First-principles data

When IBrCl2 (P-1) is calculated with r²SCAN+rVV10, the electron mass 18° off the [1$\bar{1}$1] direction is 0.32 m_0, the electron mass 18° off the [110] direction is 0.82 m_0 and the electron mass 24° off the [1$\bar{1}$0] direction is 12 m_0.
When C12H21CuN2Si (P-1) is calculated with r²SCAN+rVV10, the effective mass of electrons at an angle of 5° to the crystallographic c axis is 1.8 m_0, the m$_{e}$* along b is 4.0 m_0 and the effective electron mass along a* is 8.9 m_0.
When triclinic La$_{13}$Gd$_{3}$O$_{24}$ (P1) is calculated with DFT-r2SCAN, the electron mass 6° off the [111] direction is 0.72 m_0 and the effective mass of electrons in the plane perpendicular to that direction is 0.75 m_0.
We ran r²SCAN+U on hexagonal KCoCl$_{3}$ (P6$_{3}$/mmc) and found that its electron effective mass in the ab plane is 29 m_0.
We ran DFT-r2SCAN on monoclinic GaAlS$_{3}$ (Cc) and found that its electron effective mass in a direction tilted 2 degrees from the perpendicular to the ab plane is 0.35 m_0 and its effective mass of electrons in the plane perpendicular to that direction is 0.52 m_0.
We ran r²SCAN+U on triclinic vanadium fluorophosphate (P$\bar{1}$) and found that its electron mass 4° off the [110] direction is 1.6 m_0 and its electron mass 12° off the [1$\bar{1}$0] direction is 8.2 m_0.
When WO2Cl2 (Pmc21) is calculated with r²SCAN+rVV10, the electron effective mass along c is 0.36 m_0 and the m$_{e}$* along b is 0.83 m_0.
We ran r²SCAN+U on Li5Mn3O8 (P1) and found that its electron mass 15° off the [11$\bar{1}$] direction is 3.0 m_0, its electron mass 14° off the [111] direction is 4.5 m_0 and its electron mass 6° off the [1$\bar{1}$0] direction is 22 m_0.
We ran DFT-r2SCAN on monoclinic CsReO$_{2}$Cl$_{4}$ (P2$_{1}$/c) and found that its conduction-band effective mass along a is 15 m_0 and its m$_{e}$* along b is 25 m_0.
We ran r²SCAN+rVV10 on C10H16ClNO (P21) and found that its m$_{e}$* along b is 1.6 m_0 and its conduction-band effective mass along a is 1.7 m_0.
We ran r²SCAN+rVV10 on monoclinic Rb$_{3}$AcNp$_{2}$S$_{6}$ (C2/m) and found that its m$_{e}$* along b is 0.40 m_0, its m$_{e}$* (5° from [100]) is 0.44 m_0 and its electron effective mass in a direction tilted 5 degrees from the perpendicular to the ab plane is 0.72 m_0.
When BaTh(PO₄)₂ (C2) is calculated with DFT-r2SCAN, the m$_{e}$* along b is 8.2 m_0 and the conduction-band effective mass along a is 25 m_0.
We ran r²SCAN+rVV10 on Rb2SnTeS2 (C2/m) and found that its electron mass 9° off the [10$\bar{1}$] direction is 0.49 m_0, its m$_{e}$* along b is 0.63 m_0 and its electron mass 12° off the [101] direction is 1.0 m_0.
We ran r²SCAN+rVV10 on hexagonal Rb$_{2}$NaP (P6$_{3}$/mmc) and found that its electron effective mass in the ab plane is 0.17 m_0 and its electron effective mass along c is 0.21 m_0.
When triclinic CoTcO$_{4}$Cl (P$\bar{1}$) is calculated with r²SCAN+U+rVV10, the electron mass 10° off the [01$\bar{1}$] direction is 3.8 m_0, the electron mass 18° off the [1$\bar{1}$0] direction is 12 m_0 and the electron mass 15° off the [111] direction is 13 m_0.
When monoclinic K$_{2}$Pu$_{2}$SnS$_{6}$ (C2/m) is calculated with r²SCAN+rVV10, the m$_{e}$* along b is 0.26 m_0, the conduction-band effective mass along a is 0.35 m_0 and the out-of-plane (⊥ ab) electron effective mass m* is 7.6 m_0.
When monoclinic AlP$_{2}$O$_{6}$F (C2/c) is calculated with DFT-r2SCAN, the electron mass 4° off the [10$\bar{1}$] direction is 0.55 m_0 and the effective mass of electrons in the plane perpendicular to that direction is 0.54 m_0.
When C5H11N (P21/c) is calculated with r²SCAN+rVV10, the effective mass of electrons at an angle of 7° to the crystallographic c axis is 1.1 m_0, the m$_{e}$* along b is 2.1 m_0 and the conduction-band effective mass 7° off the bc-plane normal is 2.9 m_0.
We ran r²SCAN+rVV10 on Cs2Na2ZnAs2 (R-3m) and found that its electron effective mass in the ab plane is 0.24 m_0 and its electron effective mass along c is 0.36 m_0.
We ran r²SCAN+rVV10 on triclinic Fe(C$_{3}$H$_{6}$O)$_{2}$(SCN)$_{2}$ (P$\bar{1}$) and found that its m$_{e}$* (16° from [100]) is 1.3 m_0 and its electron mass 16° off the [110] direction is 2.7 m_0.
We ran r²SCAN+U+rVV10 on monoclinic RbMoCl$_{6}$ (C2/c) and found that its m$_{e}$* (7° from [100]) is 2.5 m_0, its m$_{e}$* along b is 3.9 m_0 and its electron effective mass in a direction tilted 7 degrees from the perpendicular to the ab plane is 8.1 m_0.
When orthorhombic Y$_{3}$InSe$_{6}$ (Cmc2$_{1}$) is calculated with r²SCAN+rVV10, the electron effective mass along c is 0.48 m_0, the m$_{e}$* along b is 0.84 m_0 and the conduction-band effective mass along a is 2.2 m_0.
When C₈H₉CoNO₆ (P1̄) is calculated with r²SCAN+rVV10, the effective mass of electrons at an angle of 2° to the crystallographic c axis is 35 m_0.
We ran r²SCAN+rVV10 on trigonal Cs$_{3}$RbHg$_{2}$Cl$_{8}$ (P$\bar{3}$m1) and found that its electron effective mass in the ab plane is 0.64 m_0 and its electron effective mass along c is 0.68 m_0.